Calculated properties

MnCr₂Te₂Se₂ in No. 160 / r2SCAN / ρ_calc 5.57 g/cm³ / decomposition energy (negative if stable) 20 meV atom⁻¹ / cohesive energy (E_coh) 3.51 eV per atom
Ca₂Pd₂Ge in No. 43 / r2SCAN / ρ_calc 5.68 g/cm³ / N(EF) 0.22 per eV per atom
TaCuNiAl in P4mm / SevenNet-0 (machine-learned potential) (remark: doubtful: it relaxed to a cell whose proportions differ from the given one's by over 8%) / bulk modulus B0 138 GPa
Zn₅Sb₂Br₄ in No. 5 / r2SCAN+rVV10 / volume 31.7 Å³/atom